We ran optPBE-vdW on the Sc-Ni-Al compound ScNiAl [#189] and found that its volume of the unit cell (Z = 3) is 144.7 Å³.
We ran HSE06 hybrid DFT on yttrium borate [#63] and found that its volume of the unit cell (Z = 12) is 650.4 Å³ and its volume per atom is 10.84 Å³.
We ran PBE+D2 on 3C-silicon carbide and found that its volume of the unit cell is 82.48 Å³ and its number of atoms in the cell is 8.
We ran PBE+U on Eu2ZnGe2O7 [P-421m] and found that its volume of the unit cell is 368.9 Å³ and its number of atoms in the cell is 24.